LaMg4 (Immm, #71); r²SCAN; density of states at the Fermi energy: 0.62 per eV per atom
AtAu4Cs7 (Cm, #8); r²SCAN; density of states at the Fermi energy: 0.72 per eV per atom
LaBO3 (Pnma); r²SCAN; electric field gradient V_zz at La: -5.44 ×10²¹ V/m²; EFG asymmetry parameter η at the La site: 0.56; La quadrupolar coupling constant C_Q (absolute value): 27.1 MHz; highest pure quadrupole resonance frequency of lanthanum: 5.61 MHz; electric field gradient V_zz at B: 2.70 ×10²¹ V/m²; EFG asymmetry parameter η at the B site: 0.04
HgAsP (P3m1); AM05 (remark: doubtful: it relaxed to a cell whose proportions differ from the given one's by over 8%); volume: 25.4 Å^3/atom
Li3P7 (P212121, #19), S_{P}, position 4a, x/a = 0.03, y/b = 0.93, z/c = 0.23; HSE06; transition level ε(+1/−1) measured from the VBM: 1.47 eV; transition level ε(+1/−1) measured down from the CBM: 1.07 eV
Nb2NiSe2S4 (C2/m), electrons; r2SCAN+SOC (remark: The undoped crystal's own electrons and holes change the coefficient by 10 μV/K or more up to 10²¹ per cm³ at 300 K, up to 10²¹ at 600 K and up to 10²¹ at 900 K, and the second set's often at heavier doping and lower temperature too. Those values hang on the overlap, and on giving electrons and holes the same relaxation time. r2SCAN can close a real gap. HSE06 gives these bands no gap); thermopower at 900 K for a doping level of 1e+18 cm⁻³: -17 μV/K; thermopower at 900 K for a doping level of 1e+19 cm⁻³: -16 μV/K; thermopower at 900 K for a doping level of 1e+20 cm⁻³: -15 μV/K; thermopower at 900 K for a doping level of 1e+21 cm⁻³: -5 μV/K
SSe2Sr3 (P-3m1, #164), uniaxial [1-100] strain of +1%; optB86b-vdW; E_strain: 0.563 meV atom⁻¹; uniaxial stress σ (positive in tension): 0.664 GPa
Ni2O8Te3 (C2/c, #15), 300 K; r2SCAN+U; 50% thermal conductivity accumulation frequency: 45 cm⁻¹; 90% thermal conductivity accumulation frequency: 143 cm⁻¹